DFT results

Calculations on Au$_{3}$Cr [Pm-3m] with AM05 yield an elastic stiffness c12 of 145.0 GPa, an elastic stiffness c44 of 39.80 GPa, a maximum local spin moment of 3.665 μ_B, a Voigt-Reuss-Hill Poisson ratio ν$_{VRH}$ of 0.420, a polycrystalline P-wave velocity of 3.416 km/s and a transverse sound velocity v$_{t}$ of the polycrystalline aggregate of 1.270 km/s.